DFT results

r2SCAN+rVV10 run on C17H13AgClN3O4S (No. 2) finished: average net Bader charge per Ag atom = 0.62 e, average net Bader charge per C atom = 0.21 e, average net Bader charge per O atom = -1.33 e, average net Bader charge per N atom = -1.36 e, average net Bader charge per H atom = 0.17 e, average net Bader charge per S atom = 3.23 e
r2SCAN+rVV10 run on Sb3 Se2 Te1 Y6 (No. 12) finished: average net Bader charge per Y atom = 1.71 e, average net Bader charge per Sb atom = -1.85 e, average net Bader charge per Te atom = -1.50 e, average net Bader charge per Se atom = -1.61 e
r²SCAN run on Fe1 Ta1 Ti3 (No. 12) finished: average net Bader charge per Ti atom = 0.88 e, average net Bader charge per Ta atom = -1.10 e, average net Bader charge per Fe atom = -1.56 e
r²SCAN run on Y2CoIr3 (R-3m) finished: average net Bader charge per Y atom = 1.68 e, average net Bader charge per Co atom = 0.06 e, average net Bader charge per Ir atom = -1.14 e
r²SCAN run on Co2 In1 N1 Ni1 (No. 123) finished: average net Bader charge per Co atom = 0.34 e, average net Bader charge per Ni atom = 0.20 e, average net Bader charge per In atom = 0.43 e, average net Bader charge per N atom = -1.31 e
r2SCAN+rVV10 run on Ag2 Ba1 Se4 Te1 (No. 23) finished: average net Bader charge per Ag atom = 0.28 e, average net Bader charge per Ba atom = 1.49 e, average net Bader charge per Te atom = 0.81 e, average net Bader charge per Se atom = -0.71 e
r²SCAN run on MgNiGa6 (R-3m) finished: average net Bader charge per Mg atom = 1.59 e, average net Bader charge per Ni atom = -0.70 e, average net Bader charge per Ga atom = -0.15 e
r²SCAN run on Ca2Au3GaAl4 (P-4m2) finished: average net Bader charge per Ca atom = 1.42 e, average net Bader charge per Au atom = -2.66 e, average net Bader charge per Ga atom = -0.94 e, average net Bader charge per Al atom = 1.52 e
r2SCAN+rVV10 run on K1 Lu1 Po2 (No. 194) finished: average net Bader charge per K atom = 0.78 e, average net Bader charge per Lu atom = 1.76 e, average net Bader charge per Po atom = -1.27 e
r2SCAN+rVV10 run on In4As3P (P-43m) finished: average net Bader charge per In atom = 0.87 e, average net Bader charge per As atom = -0.84 e, average net Bader charge per P atom = -0.95 e
r²SCAN run on LaFeN3 (C2/m) finished: average net Bader charge per La atom = 1.92 e, average net Bader charge per Fe atom = 0.76 e, average net Bader charge per N atom = -0.89 e
r2SCAN+rVV10 run on C10H8Cl2CoN2 (No. 2) finished: average net Bader charge per N atom = -1.33 e, average net Bader charge per H atom = 0.10 e, average net Bader charge per Co atom = 1.24 e, average net Bader charge per C atom = 0.20 e, average net Bader charge per Cl atom = -0.68 e
r2SCAN+rVV10 run on C17H13NOS2 (No. 2) finished: average net Bader charge per C atom = 0.07 e, average net Bader charge per H atom = 0.07 e, average net Bader charge per O atom = -1.21 e, average net Bader charge per N atom = -1.27 e, average net Bader charge per S atom = 0.22 e
r²SCAN run on O13 Sb6 (No. 44) finished: average net Bader charge per Sb atom = 2.77 e, average net Bader charge per O atom = -1.28 e
r²SCAN run on Ba4 Si1 Zn3 (No. 25) finished: average net Bader charge per Ba atom = 1.01 e, average net Bader charge per Zn atom = -0.89 e, average net Bader charge per Si atom = -1.35 e
r²SCAN run on As4 S9 Sr3 (No. 33) finished: average net Bader charge per Sr atom = 1.56 e, average net Bader charge per As atom = 0.90 e, average net Bader charge per S atom = -0.92 e